DFT-r2SCAN run on KBa3NbO6 (space group R-3c) finished: EFG V_zz (K) = -7.37 ×10²¹ V/m², potassium electric field gradient (EFG) asymmetry parameter = 0.00, K quadrupolar coupling magnitude = 10.7 MHz, frequency of the uppermost K NQR line = 5.37 MHz, EFG V_zz (Ba) = -16.8 ×10²¹ V/m², barium electric field gradient (EFG) asymmetry parameter = 0.03
r2SCAN+U run on CeB4O6(OH)2Cl (space group Cc) finished: EFG V_zz (Cl) = 3.81 ×10²¹ V/m², chlorine electric field gradient (EFG) asymmetry parameter = 1, Cl quadrupolar coupling magnitude = 7.53 MHz, frequency of the uppermost Cl NQR line = 4.35 MHz
DFT-r2SCAN run on Ca8Ir2Sn (space group C2) finished: EFG V_zz (Sn) = 9.80 ×10²¹ V/m², tin electric field gradient (EFG) asymmetry parameter = 0.72
r2SCAN+rVV10 run on CsBaBiCl6 (space group P-31c) finished: EFG V_zz (Cs) = 2.61 ×10²¹ V/m², cesium electric field gradient (EFG) asymmetry parameter = 0.00, Cs quadrupolar coupling magnitude = 0.217 MHz, frequency of the uppermost Cs NQR line = 0.046 MHz, EFG V_zz (Ba) = 5.99 ×10²¹ V/m², barium electric field gradient (EFG) asymmetry parameter = 0.00
r2SCAN+rVV10 run on RbHgPdCl5 (space group C2/c) finished: EFG V_zz (Rb) = -2.27 ×10²¹ V/m², rubidium electric field gradient (EFG) asymmetry parameter = 0.17, Rb quadrupolar coupling magnitude = 7.34 MHz, frequency of the uppermost Rb NQR line = 3.69 MHz
DFT-r2SCAN run on Ti4SnC2S (space group P-6m2) finished: EFG V_zz (Sn) = -30.3 ×10²¹ V/m², tin electric field gradient (EFG) asymmetry parameter = 0.00, EFG V_zz (C) = 0.27 ×10²¹ V/m², carbon electric field gradient (EFG) asymmetry parameter = 0.00, EFG V_zz (S) = 2.20 ×10²¹ V/m², sulfur electric field gradient (EFG) asymmetry parameter = 0.00
DFT-r2SCAN run on SrPt2GaSi (space group P4/nmm) finished: EFG V_zz (Sr) = 1.04 ×10²¹ V/m², strontium electric field gradient (EFG) asymmetry parameter = 0.00, Sr quadrupolar coupling magnitude = 7.70 MHz, frequency of the uppermost Sr NQR line = 1.28 MHz, EFG V_zz (Ga) = -3.81 ×10²¹ V/m², gallium electric field gradient (EFG) asymmetry parameter = 0.00
DFT-r2SCAN run on HfTi3Zn2 (space group P4mm) finished: EFG V_zz (Hf) = 2.43 ×10²¹ V/m², hafnium electric field gradient (EFG) asymmetry parameter = 0.00, Hf quadrupolar coupling magnitude = 198 MHz, frequency of the uppermost Hf NQR line = 42.4 MHz
DFT-r2SCAN run on NiRh2Sn4 (space group R-3m) finished: EFG V_zz (Ni) = -5.26 ×10²¹ V/m², nickel electric field gradient (EFG) asymmetry parameter = 0.00, Ni quadrupolar coupling magnitude = 20.6 MHz, frequency of the uppermost Ni NQR line = 10.3 MHz, EFG V_zz (Rh) = -7.04 ×10²¹ V/m², rhodium electric field gradient (EFG) asymmetry parameter = 0.00
DFT-r2SCAN run on Sr3Y2UN6 (space group C2/m) finished: EFG V_zz (Y) = 5.94 ×10²¹ V/m², yttrium electric field gradient (EFG) asymmetry parameter = 0.00, EFG V_zz (U) = 22.2 ×10²¹ V/m², uranium electric field gradient (EFG) asymmetry parameter = 0.00
DFT-r2SCAN run on BaRh2P4 (space group I4/mmm) finished: EFG V_zz (Ba) = -6.91 ×10²¹ V/m², barium electric field gradient (EFG) asymmetry parameter = 0.00, Ba quadrupolar coupling magnitude = 39.4 MHz, frequency of the uppermost Ba NQR line = 19.7 MHz, EFG V_zz (Rh) = 2.37 ×10²¹ V/m², rhodium electric field gradient (EFG) asymmetry parameter = 0.00
DFT-r2SCAN run on FrHgF5 (space group Imma) finished: EFG V_zz (Fr) = -7.76 ×10²¹ V/m², francium electric field gradient (EFG) asymmetry parameter = 0.43
DFT-r2SCAN run on NbFe4Ni (space group F-43m) finished: EFG V_zz (Nb) = 0.00 ×10²¹ V/m², EFG V_zz (Fe) = -6.12 ×10²¹ V/m², iron electric field gradient (EFG) asymmetry parameter = 0.00, EFG V_zz (Ni) = 0.00 ×10²¹ V/m²
DFT-r2SCAN run on Zr5TiIn4 (space group P4/mmm) finished: EFG V_zz (Ti) = -0.05 ×10²¹ V/m², titanium electric field gradient (EFG) asymmetry parameter = 0.00, Ti quadrupolar coupling magnitude = 0.293 MHz, frequency of the uppermost Ti NQR line = 0.063 MHz
DFT-r2SCAN run on YFe2Co2 (space group I4/mmm) finished: EFG V_zz (Y) = 3.34 ×10²¹ V/m², yttrium electric field gradient (EFG) asymmetry parameter = 0.00, EFG V_zz (Fe) = 2.35 ×10²¹ V/m², iron electric field gradient (EFG) asymmetry parameter = 0.00, EFG V_zz (Co) = -2.41 ×10²¹ V/m², cobalt electric field gradient (EFG) asymmetry parameter = 0.00
DFT-r2SCAN run on V12Ga3As (space group Pmmm) finished: EFG V_zz (As) = -1.13 ×10²¹ V/m², arsenic electric field gradient (EFG) asymmetry parameter = 0.03, As quadrupolar coupling magnitude = 8.47 MHz, frequency of the uppermost As NQR line = 4.23 MHz